DFT results

Crystal; Symmetry; Functional; Remark; Result
ordered In0.5Ga0.5N; Pna21; r²SCAN, harmonic; -; "ratio of the frequencies just above and just below the lowest phonon gap in r2SCAN (1 for a gapless spectrum) 1.64; ZPVE (r²SCAN) 69.7 meV/atom; DFT (r2SCAN) vibrational entropy at T = 298 K 38.4 J/(mol K)"
Na5Gd4Si4O16F; I-4; r2SCAN; -; "lattice vibrational entropy at 50 K 42 J/(mol K); lattice vibrational entropy at 100 K 168 J/(mol K); lattice vibrational entropy at 200 K 420 J/(mol K); lattice vibrational entropy at 298 K 624 J/(mol K); lattice vibrational entropy at 600 K 1062 J/(mol K); lattice vibrational entropy at 1000 K 1422 J/(mol K)"
glassy SiCNH (atomic ratio Si:C:N:H = 47:6:18:29, 2.487 g/cm3); -; r²SCAN+rVV10; a learned potential made the glass; "vibrational entropy at 300 K 1.42 k_B per atom; zero-point energy 140 meV/atom"
CuSn with In on 5 of 10 Sn sites; -; r2SCAN; -; "volume change on formation from the elements -3.66 %; formation enthalpy -0.0353 eV/atom; formation energy relative to competing phases 0.0041 eV/atom"
Zr4NbAl3; P4/mmm; r2SCAN; -; "energy above the ground-state hull 84 meV/atom; cohesive energy of the solid 5.36 eV atom⁻¹; density of states at the Fermi level 0.39 per eV per atom; unrenormalized Sommerfeld coefficient γ0 7.44 mJ/(mol K²); density 5.72 g/cm3"
RbZn(HSeO3)2Br; P2/c; r2SCAN; -; "lattice vibrational entropy at 50 K 48 J/(mol K); lattice vibrational entropy at 100 K 121 J/(mol K); lattice vibrational entropy at 200 K 235 J/(mol K); lattice vibrational entropy at 298 K 320 J/(mol K); lattice vibrational entropy at 600 K 500 J/(mol K); lattice vibrational entropy at 1000 K 649 J/(mol K)"
BaPbHfNbO6; P4/nmm; PBEsol+DMFT; -; Sommerfeld coefficient 11.15 mJ/(mol K²)
WCrSi4; P4/mmm; r2SCAN; -; "energy above the ground-state hull 21 meV/atom; cohesive energy of the solid 5.29 eV atom⁻¹; density of states at the Fermi level 0.06 per eV per atom; unrenormalized Sommerfeld coefficient γ0 0.84 mJ/(mol K²); density 7.66 g/cm3; ΔHf (incl. SOC) -0.256 eV atom⁻¹"
Y6MgRu5; Immm; r2SCAN; -; "energy above the ground-state hull 31 meV/atom; cohesive energy of the solid 5.11 eV atom⁻¹; density of states at the Fermi level 0.57 per eV per atom; unrenormalized Sommerfeld coefficient γ0 16.0 mJ/(mol K²); density 7.20 g/cm3"
V3Rh3Pd2; Pmmm; r2SCAN; -; "energy above the ground-state hull 75 meV/atom; cohesive energy of the solid 5.13 eV atom⁻¹; density of states at the Fermi level 0.78 per eV per atom; unrenormalized Sommerfeld coefficient γ0 14.72 mJ/(mol K²); density 10.07 g/cm3"
Bi3SbTe6; R-3m; r²SCAN+rVV10; -; "lattice vibrational entropy at 50 K 112 J/(mol K); lattice vibrational entropy at 100 K 246 J/(mol K); lattice vibrational entropy at 200 K 407 J/(mol K); lattice vibrational entropy at 298 K 504 J/(mol K); lattice vibrational entropy at 600 K 677 J/(mol K); lattice vibrational entropy at 1000 K 804 J/(mol K)"
ThZnGe2; I4/mmm; r2SCAN; -; "energy above the ground-state hull 0.0 meV/atom; cohesive energy of the solid 4.35 eV atom⁻¹; density of states at the Fermi level 0.12 per eV per atom; unrenormalized Sommerfeld coefficient γ0 1.16 mJ/(mol K²); density 8.72 g/cm3; ΔHf (incl. SOC) -0.557 eV atom⁻¹"
Pd3Cd2In2; R-3m; r2SCAN; -; "energy above the ground-state hull 6 meV/atom; cohesive energy of the solid 3.24 eV atom⁻¹; density of states at the Fermi level 0.29 per eV per atom; unrenormalized Sommerfeld coefficient γ0 4.76 mJ/(mol K²); density 9.73 g/cm3"
Sr3MgPdO6; R-3c; r2SCAN; -; "lattice vibrational entropy at 50 K 12 J/(mol K); lattice vibrational entropy at 100 K 56 J/(mol K); lattice vibrational entropy at 200 K 155 J/(mol K); lattice vibrational entropy at 298 K 236 J/(mol K); lattice vibrational entropy at 600 K 408 J/(mol K); lattice vibrational entropy at 1000 K 543 J/(mol K)"
Ba4CrPa3O12; Im-3m; r2SCAN; -; "energy above the ground-state hull 133 meV/atom; cohesive energy of the solid 6.56 eV atom⁻¹; density of states at the Fermi level 0.64 per eV per atom; unrenormalized Sommerfeld coefficient γ0 30.2 mJ/(mol K²); density 7.51 g/cm3; ΔHf (incl. SOC) -3.330 eV atom⁻¹"
Ru2Ge; Pnma; r2SCAN; -; "energy above the ground-state hull 98 meV/atom; cohesive energy of the solid 5.57 eV atom⁻¹; density of states at the Fermi level 0.79 per eV per atom; unrenormalized Sommerfeld coefficient γ0 5.58 mJ/(mol K²); density 11.06 g/cm3"
glassy Ti0.49Ta0.31Al0.2Ox; -; r²SCAN+rVV10; a learned potential made the glass; "vibrational entropy at 300 K 2.10 k_B per atom; zero-point energy 76.9 meV/atom"
LiNi4Zn8; I4/mmm; r²SCAN, quasi-harmonic to first order, at constant pressure, with the electrons' part, if any; -; heat capacity at constant pressure at 300 K (r2SCAN) 313 J/(mol K)
Mg6Sn2Si; Immm; r2SCAN; -; "lattice vibrational entropy at 50 K 22.5 J/(mol K); lattice vibrational entropy at 100 K 82.8 J/(mol K); lattice vibrational entropy at 200 K 196.2 J/(mol K); lattice vibrational entropy at 298 K 276.3 J/(mol K); lattice vibrational entropy at 600 K 427.5 J/(mol K); lattice vibrational entropy at 1000 K 540.9 J/(mol K)"
SrMgZnIn2; I-4m2; r2SCAN; -; "energy above the ground-state hull 75 meV/atom; cohesive energy of the solid 2.30 eV atom⁻¹; density of states at the Fermi level 0.44 per eV per atom; unrenormalized Sommerfeld coefficient γ0 5.15 mJ/(mol K²); density 5.20 g/cm3"
Sc2AgSn; Fm-3m; PET-OMAD-S (machine-learned potential); -; "lowest zone-center optical phonon frequency (negative if imaginary) 89.36 cm-1; mean linear thermal expansivity at 300 K 15.13 ppm/K; Grüneisen coefficient at a temperature of 300 K 1.892; heat capacity at 300 K under constant pressure 97.92 J/(mol K); entropy at 298.15 K 159.40 J/(mol K)"
Ra6NpO8; Fm-3m; r2SCAN; -; "energy above the ground-state hull 50 meV/atom; cohesive energy of the solid 5.15 eV atom⁻¹; density of states at the Fermi level 0.09 per eV per atom; unrenormalized Sommerfeld coefficient γ0 3.3 mJ/(mol K²); density 8.05 g/cm3; ΔHf (incl. SOC) -2.771 eV atom⁻¹"
Li2VO(SO4)2; I4cm; r²SCAN+U; -; "lattice vibrational entropy at 50 K 22 J/(mol K); lattice vibrational entropy at 100 K 66 J/(mol K); lattice vibrational entropy at 200 K 157 J/(mol K); lattice vibrational entropy at 298 K 237 J/(mol K); lattice vibrational entropy at 600 K 421 J/(mol K); lattice vibrational entropy at 1000 K 582 J/(mol K)"
Ag3MnI2Cl6; C2/m; r²SCAN+U+rVV10; -; "energy above the ground-state hull 87 meV/atom; density of states at the Fermi level 0.37 per eV per atom; unrenormalized Sommerfeld coefficient γ0 10.4 mJ/(mol K²); density 4.70 g/cm3; ΔHf (incl. SOC) -0.672 eV atom⁻¹"